NbMnSi in P-62m by DFT (r2SCAN) → cell volume V (9 atoms) 129.2 Å³
Au₂RuSn in P4/mmm, #123 by DFT (r2SCAN) → unit cell volume 68.48 Å³, number of formula units Z 1